## ordered In0.5Ga0.5Bi [C2/m]
r2SCAN+rVV10 results
exfoliation energy: 45.2 meV/Å²
exfoliation energy: 105 meV/atom
layer states at Fermi level: 0.31 per eV per atom
layer work function: 4.34 eV
layer thickness between outermost nuclei: 9.81 Å

## Ba6Pt2Au [P-31m]
r2SCAN+rVV10 results
exfoliation energy: 31.6 meV/Å²
exfoliation energy: 192 meV/atom
layer states at Fermi level: 0.79 per eV per atom
layer work function: 2.65 eV
layer net moment: 0.87 μB per formula unit

## Mg2In2Se5 [P-3m1]
r2SCAN+rVV10 results
exfoliation energy: 15.9 meV/Å²

## CeYO2Br2 [P4mm]
r2SCAN+rVV10 results
exfoliation energy: 19.5 meV/Å²
exfoliation energy: 51 meV/atom
layer thickness between outermost nuclei: 5.64 Å
layer spacing in the crystal: 7.90 Å
shortest contact between layers: 3.69 Å

## W26S53 [P1]
r2SCAN+D4 results
exfoliation energy: 15.4 meV/Å²
step in the vacuum level across a free layer: 0.15 eV

## DyFeB [P4/nmm]
r2SCAN+rVV10 results
exfoliation energy: 109.3 meV/Å²
exfoliation energy without the dispersion term: 90.66 meV/Å²

## CdI2 [R-3m]
r2SCAN+rVV10 results
exfoliation energy: 12.6 meV/Å²
exfoliation energy: 66 meV/atom
layer ionisation energy: 6.64 eV

## Ca7LaN3 [P3m1]
r2SCAN+rVV10 results
exfoliation energy: 80.1 meV/Å²
exfoliation energy: 336 meV/atom
exfoliation energy from a better stacking: 82.7 meV/Å²
layer states at Fermi level: 0.50 per eV per atom
layer step in vacuum level: 0.02 eV